We ran r2SCAN+rVV10 on AtBr₄K (I4/mcm, tetragonal) and found that its E(VB) − E(VB−1) is 0.00 eV. We ran LDA on ordered MgSe₀.₈Te₀.₂ (I4/m, tetragonal) and found that its formation energy from the elements is -1.23 eV atom⁻¹. We ran r2SCAN on Sn on O-terminated diamond(110) and found that its interfacial energy is 0.61 J/m². When CuKRbSe₄Ta (F222, orthorhombic) is calculated with HSE06, the calculated smallest valence-to-conduction band separation at the same k-point is 3.01 eV. We ran LDA on the neutral Ga vacancy (4-fold site) in Al₂Ca₃Ga₄ (C2/m, monoclinic) (27-atom cell, from the pure elements) (remark: doubtful: it includes the strain energy of another functional's geometry) and found that its energy of formation is 1.60 eV. We ran r2SCAN on In₂Sc₅Y (Pbam, orthorhombic) and found that its plasma frequency ωp is 2.36 eV, its root-mean-square Fermi velocity is 2.74 ×10⁵ m/s, its product of electrical resistivity ρ and carrier mean free path λ is 27.3 ×10⁻¹⁶ Ω m², its smallest principal plasma frequency is 2.30 eV, its largest principal plasma frequency is 2.46 eV and its electrical resistivity times electron mean free path (ρ·λ) for transport along the best axis is 24.7 ×10⁻¹⁶ Ω m². When Ga₄La₂Sc₃ (P2₁/c, monoclinic) is calculated with r2SCAN, the EFG tensor eigenvalue Vzz for La is -8.04 ×10²¹ V/m², the La quadrupolar asymmetry parameter ηQ is 0.94, the modulus of the lanthanum nuclear quadrupole coupling e²Qq/h is 40.0 MHz and the frequency of the uppermost La NQR line is 7.77 MHz. We ran HSE06 on the (101) surface of chalcopyrite BeSiN2 (I-42d) (ending in half a plane of N over Be, N and Si, from the bulk band edges) and found that its VBM depth below vacuum is 8.75 eV.